First-principles data

## YRuGe2 [P21/m]
r2SCAN meta-GGA results
electrons per atom (filled shells, Ge 4p): 2.8
band centre from the Fermi level (filled shells, Ge 4p): -3.57 eV

## Mn3Cr(PO4)6 [R3]
r2SCAN+U results
electrons per atom (filled shells, Mn 3d): 4.7
band centre from the valence band top (filled shells, Mn 3d): -4.19 eV
electrons per atom (filled shells, Cr 3d): 3.9
band centre from the valence band top (filled shells, Cr 3d): -4.32 eV
electrons per atom (filled shells, P 3p): 1.0
band centre from the valence band top (filled shells, P 3p): -5.15 eV

## hexagonal BiSc₂Sb [P6₃/mmc]
r2SCAN+rVV10 results
electrons per atom (filled shells, Sc 3d): 1.8
band centre from the Fermi level (filled shells, Sc 3d): -2.12 eV
electrons per atom (filled shells, Bi 6s): 1.7
band centre from the Fermi level (filled shells, Bi 6s): -10.87 eV
electrons per atom (filled shells, Bi 6p): 3.9
band centre from the Fermi level (filled shells, Bi 6p): -2.32 eV

## rhombohedral Mg₇Ca₂Ba₃ [R3̄m]
r2SCAN meta-GGA results
electrons per atom (filled shells, Ba 5p): 6.0
band centre from the Fermi level (filled shells, Ba 5p): -14.25 eV